{"compound": "Li2PbGeS4", "space_group": "#121", "method": "PBE+D3", "conventional cell volume (Z = 2) [Å³]": 324.0, "volume per atom [Å³]": 20.25}
{"compound": "Rb2MgI4", "space_group": "#139", "method": "MACE-MPA-0 (machine-learned potential)", "conventional cell volume [Å³]": 636.6, "number of atoms in the cell": 14}
{"compound": "Rb2FCl", "space_group": "#166", "method": "SevenNet-0 (machine-learned potential)", "conventional cell volume (hexagonal axes) [Å³]": 360.7, "number of atoms in the cell": 12, "volume per atom [Å³]": 30.06}
{"compound": "Mn2Co3Al", "space_group": "#65", "method": "r²SCAN", "conventional cell volume (Z = 2) [Å³]": 136.6}
{"compound": "Ga2SeS", "space_group": "#160", "method": "PET-OMAD-S+D3(BJ) (machine-learned potential)", "conventional cell volume (hexagonal axes) [Å³]": 257.4, "number of formula units Z": 3, "volume per atom [Å³]": 21.45}
{"compound": "Zr3Se5", "space_group": "P-1", "method": "r2SCAN+rVV10", "conventional cell volume (64 atoms) [Å³]": 1544, "volume per atom [Å³]": 24.12}
{"compound": "Nd2Pd2Pb", "space_group": "#127", "method": "r²SCAN", "conventional cell volume (Z = 2) [Å³]": 241.5}
{"compound": "gallium nitride", "method": "PBE", "conventional cell volume (Z = 2) [Å³]": 47.06}